Calculated properties

According to HLE16, PdZrHfS6 (space group P1) (remark: doubtful) has a CBM effective mass of 0.83 mₑ. According to DFT-r2SCAN, V5TlS8 (space group Cm) has a CBM effective mass of 5.70 mₑ. According to r²SCAN+U, ZrFeSbO6 (space group P312) has a CBM effective mass of 4.20 mₑ. According to DFT-r2SCAN, SnCdO2 (space group Pmm2) has a CBM effective mass of 0.27 mₑ. According to DFT-PBEsol, RuTaAs (space group F-43m) has a CBM effective mass of 0.25 mₑ. According to HSE06+D3, C7H8O2Se (space group P-1) has a CBM effective mass of 2.47 mₑ. According to TASK, Ga2SSe2 (space group Imm2) has a CBM effective mass of 0.26 mₑ. According to mTASK, ZrAu3NaTe4 (space group P-42m) (-3.6% biaxial strain parallel to (100)) (remark: doubtful) has a CBM effective mass of 1.06 mₑ.